Task: estimate the Boltzmann transport with scattering in proportion to the density of states (r2SCAN's bands fitted to HSE06's, with spin-orbit coupling) result for Te8S [C2] (temperature: 300, bands: hse06, doping: 19).
Answer: Seebeck coefficient at room temperature and an electron concentration of 10¹⁹ cm⁻³ (scattering rate proportional to the DOS) -61 μV/K and p-type Seebeck coefficient S (10¹⁹ cm⁻³, 300 K, DOS-proportional scattering) 153 μV/K